{"compound": "Au2BaP4", "space_group": "Fddd, no. 70", "system": "Si_P defect", "method": "HSE06", "transition level above valence band (0/-1) [eV]": 0.25, "transition level below conduction band (0/-1) [eV]": 0.44}
{"compound": "NbAg3S4", "space_group": "P-43m, no. 215", "system": "Ag_Nb defect", "method": "HSE06", "remark": "further charges may be stable", "transition level above valence band (+1/0) [eV]": 0.06, "transition level below conduction band (+1/0) [eV]": 2.50, "transition level above valence band (0/-1) [eV]": 1.01, "transition level below conduction band (0/-1) [eV]": 1.55, "transition level above valence band (-1/-2) [eV]": 1.90, "transition level below conduction band (-1/-2) [eV]": 0.66}
{"compound": "Ca2SrP2", "space_group": "P-3m1, no. 164", "system": "Vac_Ca defect", "method": "r2SCAN+rVV10 with HSE06 band edges", "transition level above valence band (+4/+3) [eV]": 0.17, "transition level below conduction band (+4/+3) [eV]": 2.15, "transition level above valence band (+3/+2) [eV]": 0.23, "transition level below conduction band (+3/+2) [eV]": 2.09, "transition level above valence band (+2/-1) [eV]": 0.58, "transition level below conduction band (+2/-1) [eV]": 1.74}
{"compound": "C-type Y2O3", "system": "N_O–Ge_Y center", "method": "HSE06", "remark": "some electrons of Ge_Y–N_O(-3) may be the host's own", "transition level above valence band (-2/-3) [eV]": 5.49, "transition level below conduction band (-2/-3) [eV]": 0.17}